When SrPd2SbAs in P4/nmm, #129 is calculated with r2SCAN, the plasma frequency ω_p is 4.18 eV, the rms electron group velocity at E_F is 5.75 ×10⁵ m/s, the ρ·λ is 18.3 ×10⁻¹⁶ Ω m², the minimum unscreened plasma frequency is 2.44 eV, the max. plasma freq. is 4.82 eV and the product of bulk resistivity and mean free path (ρ_0λ) along the optimal axis is 13.8 ×10⁻¹⁶ Ω m². We ran r2SCAN on Y2Sc4In3C3 in C2/c and found that its plasma frequency ω_p is 2.55 eV, its rms electron group velocity at E_F is 3.14 ×10⁵ m/s, its ρ·λ is 30.9 ×10⁻¹⁶ Ω m², its minimum unscreened plasma frequency is 0.92 eV, its max. plasma freq. is 3.08 eV and its product of bulk resistivity and mean free path (ρ_0λ) along the optimal axis is 22.4 ×10⁻¹⁶ Ω m². When the barium rhodium germanide BaRhGe in P4/nmm, #129 is calculated with r2SCAN+rVV10, the plasma frequency ω_p is 2.48 eV, the rms electron group velocity at E_F is 3.94 ×10⁵ m/s, the ρ·λ is 32.8 ×10⁻¹⁶ Ω m², the minimum unscreened plasma frequency is 1.61 eV, the max. plasma freq. is 2.82 eV and the product of bulk resistivity and mean free path (ρ_0λ) along the optimal axis is 25.9 ×10⁻¹⁶ Ω m². When HoIrSn in P-62m is calculated with r2SCAN, the plasma frequency ω_p is 3.42 eV, the rms electron group velocity at E_F is 3.70 ×10⁵ m/s, the ρ·λ is 18.3 ×10⁻¹⁶ Ω m², the minimum unscreened plasma frequency is 2.89 eV, the max. plasma freq. is 4.28 eV and the product of bulk resistivity and mean free path (ρ_0λ) along the optimal axis is 11.5 ×10⁻¹⁶ Ω m². We ran r2SCAN on Ca4Ag2O in I4/mmm and found that its plasma frequency ω_p is 3.08 eV, its rms electron group velocity at E_F is 5.89 ×10⁵ m/s, its ρ·λ is 33.5 ×10⁻¹⁶ Ω m², its minimum unscreened plasma frequency is 1.30 eV, its max. plasma freq. is 3.66 eV and its product of bulk resistivity and mean free path (ρ_0λ) along the optimal axis is 24.7 ×10⁻¹⁶ Ω m². We ran r2SCAN+rVV10 on intermetallic NiSnBi in R-3m, #166 and found that its plasma frequency ω_p is 4.94 eV, its rms electron group velocity at E_F is 8.12 ×10⁵ m/s, its ρ·λ is 16.9 ×10⁻¹⁶ Ω m², its minimum unscreened plasma frequency is 4.50 eV, its max. plasma freq. is 5.15 eV and its product of bulk resistivity and mean free path (ρ_0λ) along the optimal axis is 14.8 ×10⁻¹⁶ Ω m². We ran r2SCAN on intermetallic HfTiNb in C2/m, #12 and found that its plasma frequency ω_p is 3.97 eV, its rms electron group velocity at E_F is 3.11 ×10⁵ m/s, its ρ·λ is 10.3 ×10⁻¹⁶ Ω m², its minimum unscreened plasma frequency is 3.07 eV, its max. plasma freq. is 5.20 eV and its product of bulk resistivity and mean free path (ρ_0λ) along the optimal axis is 6.08 ×10⁻¹⁶ Ω m². When the lanthanum tantalum nitride La5TaN6 in C2/m, #12 is calculated with r2SCAN, the plasma frequency ω_p is 3.54 eV, the rms electron group velocity at E_F is 5.65 ×10⁵ m/s, the ρ·λ is 22.9 ×10⁻¹⁶ Ω m², the minimum unscreened plasma frequency is 3.30 eV, the max. plasma freq. is 3.87 eV and the product of bulk resistivity and mean free path (ρ_0λ) along the optimal axis is 19.9 ×10⁻¹⁶ Ω m². We ran r2SCAN on intermetallic Cs2Tl3Bi in C2/c, #15 and found that its plasma frequency ω_p is 2.15 eV, its rms electron group velocity at E_F is 4.40 ×10⁵ m/s, its ρ·λ is 53.7 ×10⁻¹⁶ Ω m², its minimum unscreened plasma frequency is 0.47 eV, its max. plasma freq. is 3.59 eV and its product of bulk resistivity and mean free path (ρ_0λ) along the optimal axis is 20.3 ×10⁻¹⁶ Ω m². We ran r2SCAN on intermetallic La2Mg16Rh in R3m, #160 and found that its plasma frequency ω_p is 2.68 eV, its rms electron group velocity at E_F is 3.51 ×10⁵ m/s, its ρ·λ is 25.9 ×10⁻¹⁶ Ω m², its minimum unscreened plasma frequency is 2.29 eV, its max. plasma freq. is 3.33 eV and its product of bulk resistivity and mean free path (ρ_0λ) along the optimal axis is 18.0 ×10⁻¹⁶ Ω m². We ran r2SCAN on VFeSb in F-43m and found that its plasma frequency ω_p is 1.50 eV, its rms electron group velocity at E_F is 2.64 ×10⁵ m/s, its ρ·λ is 62.9 ×10⁻¹⁶ Ω m² and its current spin polarization is 100 %. When the yttrium nickel aluminum germanide Y2NiAl4Ge2 in I4/mmm, #139 is calculated with r2SCAN, the plasma frequency ω_p is 3.77 eV, the rms electron group velocity at E_F is 5.38 ×10⁵ m/s, the ρ·λ is 20.1 ×10⁻¹⁶ Ω m², the minimum unscreened plasma frequency is 1.88 eV, the max. plasma freq. is 4.42 eV and the product of bulk resistivity and mean free path (ρ_0λ) along the optimal axis is 14.7 ×10⁻¹⁶ Ω m².